Calculations on ordered Mg0.5Zn0.5Al2 (space group Cmc2_1, #36) with DFT (r2SCAN) yield a principal EFG component Vzz at the Mg site of -0.18 ×10²¹ V/m², an electric field gradient asymmetry η at the magnesium nucleus of 0.68, an absolute value of eQV_zz/h at the magnesium nucleus of 0.853 MHz and a highest zero-field quadrupole resonance frequency of the Mg nuclei of 0.238 MHz.

Calculations on C12H10Br2FeN2O6 (space group P2_1/c, #14) with r2SCAN+rVV10 yield a principal EFG component Vzz at the Br site of 76.9 ×10²¹ V/m², an electric field gradient asymmetry η at the bromine nucleus of 0.04, an absolute value of eQV_zz/h at the bromine nucleus of 574 MHz and a highest zero-field quadrupole resonance frequency of the Br nuclei of 287 MHz.

With r2SCAN+rVV10, we obtain for ordered LaSe0.25S0.75 (space group Pm-3m, #221) a principal EFG component Vzz at the Se site of 0.00 ×10²¹ V/m², a principal EFG component Vzz at the S site of 0.05 ×10²¹ V/m², an electric field gradient asymmetry η at the sulfur nucleus of 0.00, an absolute value of eQV_zz/h at the sulfur nucleus of 0.082 MHz and a highest zero-field quadrupole resonance frequency of the S nuclei of 0.041 MHz.

With DFT (r2SCAN), we obtain for Ag8Zn2Sn (space group C2/m, #12) a principal EFG component Vzz at the Zn site of 5.44 ×10²¹ V/m², an electric field gradient asymmetry η at the zinc nucleus of 0.34, an absolute value of eQV_zz/h at the zinc nucleus of 16.1 MHz, a highest zero-field quadrupole resonance frequency of the Zn nuclei of 4.71 MHz, a principal EFG component Vzz at the Sn site of 8.60 ×10²¹ V/m² and an electric field gradient asymmetry η at the tin nucleus of 0.12.

Calculations on BaLa2WO7 (space group P2_1/c, #14) with DFT (r2SCAN) yield a principal EFG component Vzz at the Ba site of 9.58 ×10²¹ V/m², an electric field gradient asymmetry η at the barium nucleus of 0.76, an absolute value of eQV_zz/h at the barium nucleus of 54.7 MHz, a highest zero-field quadrupole resonance frequency of the Ba nuclei of 29.8 MHz, a principal EFG component Vzz at the W site of -6.73 ×10²¹ V/m² and an electric field gradient asymmetry η at the tungsten nucleus of 0.38.

Calculations on Y2AuTe (space group Cmcm, #63) with r2SCAN+rVV10 yield a principal EFG component Vzz at the Te site of -4.53 ×10²¹ V/m² and an electric field gradient asymmetry η at the tellurium nucleus of 0.47.

With DFT (r2SCAN), we obtain for HfNi6Al6 (space group Immm) a principal EFG component Vzz at the Hf site of -8.76 ×10²¹ V/m², an electric field gradient asymmetry η at the hafnium nucleus of 0.08, an absolute value of eQV_zz/h at the hafnium nucleus of 714 MHz and a highest zero-field quadrupole resonance frequency of the Hf nuclei of 153 MHz.

With r2SCAN+rVV10, we obtain for SrZrCl6 (space group R-3, #148) a principal EFG component Vzz at the Sr site of 0.116 ×10²¹ V/m², an electric field gradient asymmetry η at the strontium nucleus of 0.00, an absolute value of eQV_zz/h at the strontium nucleus of 0.853 MHz, a highest zero-field quadrupole resonance frequency of the Sr nuclei of 0.142 MHz, a principal EFG component Vzz at the Zr site of -0.172 ×10²¹ V/m² and an electric field gradient asymmetry η at the zirconium nucleus of 0.00.

Calculations on RaIn2I8 (space group C2/m) with r2SCAN+rVV10 yield a principal EFG component Vzz at the Ra site of -14.6 ×10²¹ V/m², an electric field gradient asymmetry η at the radium nucleus of 0.56, a principal EFG component Vzz at the In site of -4.96 ×10²¹ V/m², an electric field gradient asymmetry η at the indium nucleus of 0.48, an absolute value of eQV_zz/h at the indium nucleus of 92.5 MHz and a highest zero-field quadrupole resonance frequency of the In nuclei of 15.1 MHz.

With DFT (r2SCAN), we obtain for Mn2Si (space group I4/mmm) a principal EFG component Vzz at the Mn site of 2.41 ×10²¹ V/m², an electric field gradient asymmetry η at the manganese nucleus of 0.00, an absolute value of eQV_zz/h at the manganese nucleus of 19.3 MHz, a highest zero-field quadrupole resonance frequency of the Mn nuclei of 5.78 MHz, a principal EFG component Vzz at the Si site of -3.44 ×10²¹ V/m² and an electric field gradient asymmetry η at the silicon nucleus of 0.00.

Calculations on SrNiIn6 (space group P4/mmm, #123) with DFT (r2SCAN) yield a principal EFG component Vzz at the Sr site of 3.54 ×10²¹ V/m², an electric field gradient asymmetry η at the strontium nucleus of 0.00, an absolute value of eQV_zz/h at the strontium nucleus of 26.1 MHz, a highest zero-field quadrupole resonance frequency of the Sr nuclei of 4.35 MHz, a principal EFG component Vzz at the Ni site of -1.12 ×10²¹ V/m² and an electric field gradient asymmetry η at the nickel nucleus of 0.00.

With DFT (r2SCAN), we obtain for MgIn3Sn3 (space group R-3) a principal EFG component Vzz at the Mg site of 0.03 ×10²¹ V/m², a principal EFG component Vzz at the In site of -2.29 ×10²¹ V/m², an electric field gradient asymmetry η at the indium nucleus of 0.92, an absolute value of eQV_zz/h at the indium nucleus of 42.8 MHz, a highest zero-field quadrupole resonance frequency of the In nuclei of 6.61 MHz and a principal EFG component Vzz at the Sn site of -3.87 ×10²¹ V/m².

Calculations on YZrP2 (space group P4/mmm, #123) with DFT (r2SCAN) yield a principal EFG component Vzz at the Y site of 0.45 ×10²¹ V/m², an electric field gradient asymmetry η at the yttrium nucleus of 0.00, a principal EFG component Vzz at the Zr site of -1.64 ×10²¹ V/m², an electric field gradient asymmetry η at the zirconium nucleus of 0.00, an absolute value of eQV_zz/h at the zirconium nucleus of 6.97 MHz and a highest zero-field quadrupole resonance frequency of the Zr nuclei of 2.09 MHz.

With r2SCAN+rVV10, we obtain for C6H4CuN6O2 (space group P2_1/m, #11) a principal EFG component Vzz at the Cu site of -12.0 ×10²¹ V/m², an electric field gradient asymmetry η at the copper nucleus of 0.06, an absolute value of eQV_zz/h at the copper nucleus of 63.8 MHz and a highest zero-field quadrupole resonance frequency of the Cu nuclei of 31.9 MHz.

With DFT (r2SCAN), we obtain for NaAlGe2O6 (space group C2/c, #15) a principal EFG component Vzz at the Na site of -1.46 ×10²¹ V/m², an electric field gradient asymmetry η at the sodium nucleus of 0.90, an absolute value of eQV_zz/h at the sodium nucleus of 3.67 MHz, a highest zero-field quadrupole resonance frequency of the Na nuclei of 2.07 MHz, a principal EFG component Vzz at the Al site of -1.60 ×10²¹ V/m² and an electric field gradient asymmetry η at the aluminum nucleus of 0.39.

Calculations on EuAu2Ge2 (space group I4/mmm, #139) with DFT (r2SCAN) yield a principal EFG component Vzz at the Eu site of -1.04 ×10²¹ V/m², an absolute value of eQV_zz/h at the europium nucleus of 22.7 MHz, a highest zero-field quadrupole resonance frequency of the Eu nuclei of 6.76 MHz, a principal EFG component Vzz at the Ge site of 3.41 ×10²¹ V/m² and an electric field gradient asymmetry η at the germanium nucleus of 0.01.

With DFT (r2SCAN), we obtain for Y2Fe2CP2 (space group C2/m, #12) a principal EFG component Vzz at the Y site of 3.84 ×10²¹ V/m², an electric field gradient asymmetry η at the yttrium nucleus of 0.60, a principal EFG component Vzz at the Fe site of 1.77 ×10²¹ V/m², an electric field gradient asymmetry η at the iron nucleus of 1, a principal EFG component Vzz at the C site of -2.27 ×10²¹ V/m² and an electric field gradient asymmetry η at the carbon nucleus of 0.29.

With r2SCAN+rVV10, we obtain for CsHfS3 (space group C2/c, #15) a principal EFG component Vzz at the Cs site of 4.11 ×10²¹ V/m², an electric field gradient asymmetry η at the cesium nucleus of 0.54, an absolute value of eQV_zz/h at the cesium nucleus of 0.341 MHz and a highest zero-field quadrupole resonance frequency of the Cs nuclei of 0.071 MHz.

With DFT (r2SCAN), we obtain for NaIF6 (space group R-3) a principal EFG component Vzz at the Na site of -0.30 ×10²¹ V/m², an electric field gradient asymmetry η at the sodium nucleus of 0.00, an absolute value of eQV_zz/h at the sodium nucleus of 0.762 MHz, a highest zero-field quadrupole resonance frequency of the Na nuclei of 0.381 MHz, a principal EFG component Vzz at the I site of -0.73 ×10²¹ V/m² and an electric field gradient asymmetry η at the iodine nucleus of 0.00.

With DFT (r2SCAN), we obtain for La2MgRh3Sn4 (space group P-4m2, #115) a principal EFG component Vzz at the La site of 6.78 ×10²¹ V/m², an electric field gradient asymmetry η at the lanthanum nucleus of 0.20, an absolute value of eQV_zz/h at the lanthanum nucleus of 33.8 MHz, a highest zero-field quadrupole resonance frequency of the La nuclei of 7.20 MHz and a principal EFG component Vzz at the Mg site of -0.02 ×10²¹ V/m².

With DFT (r2SCAN), we obtain for Yb2ScTaO6 (space group P2_1/c, #14) a principal EFG component Vzz at the Sc site of -0.91 ×10²¹ V/m², an electric field gradient asymmetry η at the scandium nucleus of 0.54, an absolute value of eQV_zz/h at the scandium nucleus of 4.83 MHz, a highest zero-field quadrupole resonance frequency of the Sc nuclei of 1.00 MHz, a principal EFG component Vzz at the Ta site of -7.42 ×10²¹ V/m² and an electric field gradient asymmetry η at the tantalum nucleus of 0.38.

Calculations on YPtGa2Al4 (space group P4/mmm, #123) with DFT (r2SCAN) yield a principal EFG component Vzz at the Al site of 2.20 ×10²¹ V/m², an electric field gradient asymmetry η at the aluminum nucleus of 0.66, an absolute value of eQV_zz/h at the aluminum nucleus of 7.81 MHz and a highest zero-field quadrupole resonance frequency of the Al nuclei of 2.19 MHz.

Calculations on CaRu2GeC (space group Cmcm) with DFT (r2SCAN) yield a principal EFG component Vzz at the C site of -3.23 ×10²¹ V/m² and an electric field gradient asymmetry η at the carbon nucleus of 0.29.

Calculations on Ti2RuCu (space group P4/mmm, #123) with DFT (r2SCAN) yield a principal EFG component Vzz at the Ti site of 0.07 ×10²¹ V/m², an electric field gradient asymmetry η at the titanium nucleus of 0.00, an absolute value of eQV_zz/h at the titanium nucleus of 0.421 MHz, a highest zero-field quadrupole resonance frequency of the Ti nuclei of 0.090 MHz, a principal EFG component Vzz at the Ru site of 2.07 ×10²¹ V/m² and an electric field gradient asymmetry η at the ruthenium nucleus of 0.00.